Simulation summary

Cu5Zn2Al (I4/mmm); DFT (r2SCAN); volume of the unit cell 196.0 Å³; number of formula units Z 2
TiAg (P4/mmm); DFT (r2SCAN); volume of the unit cell (2 atoms) 33.54 Å³; volume per atom 16.77 Å³
Al3Ga2Sb3As2 (R3m); DFT (PBEsol); volume of the unit cell (hexagonal axes) 796.2 Å³; number of formula units Z 3
PtTl2 (I4/mcm); r2SCAN+rVV10; volume of the unit cell 264.5 Å³; number of atoms in the cell 12; volume per atom 22.04 Å³
YBr2Cl (C2/m); r2SCAN+rVV10; volume of the unit cell 533.8 Å³; number of formula units Z 4
CoFe (Pm-3m); SCAN; volume of the unit cell (2 atoms) 22.48 Å³
WB6O12 (R-3); DFT (r2SCAN); volume of the unit cell (hexagonal axes, 57 atoms) 605.9 Å³
GeBiSbS4 (R3m); rVV10; volume of the unit cell (hexagonal axes) 517.4 Å³; number of formula units Z 3; volume per atom 24.64 Å³
LaPdZn2Si (Imm2); DFT (r2SCAN); volume of the unit cell (10 atoms) 188.2 Å³; volume per atom 18.82 Å³
V (Pm-3n); r2SCAN+rVV10; volume of the unit cell (8 atoms) 107.3 Å³; volume per atom 13.41 Å³
Rb2WOCl5 (I4mm); DFT (r2SCAN); volume of the unit cell (18 atoms) 487.2 Å³; volume per atom 27.06 Å³
21R-Ba7Ca2Mn5O20; r2SCAN+U; volume of the unit cell (hexagonal axes) 1510 Å³; number of formula units Z 3
Sc2ZnPb (P4/mmm); DFT (PBEsol); volume of the unit cell (Z = 1) 82.39 Å³
CsNbCl6 (R-3m); hybrid DFT (HSE06); volume of the unit cell (hexagonal axes) 818.0 Å³; number of atoms in the cell 24
LiCa4Ni3N4 (Pccm); DFT (PBEsol); volume of the unit cell 348.0 Å³; number of atoms in the cell 24
Co20Ga3C6 (Fm-3m); DFT (PBE); volume of the unit cell 1112 Å³; number of atoms in the cell 116